* NiPtZnAl (#99): r²SCAN ε_2^inter(0.5 eV) 56, ε_2^inter(0.75 eV) 42, ε_2^inter(1 eV) 24, ε_2^inter(1.25 eV) 14, ε_2^inter(1.5 eV) 12, ε_2^inter(2 eV) 10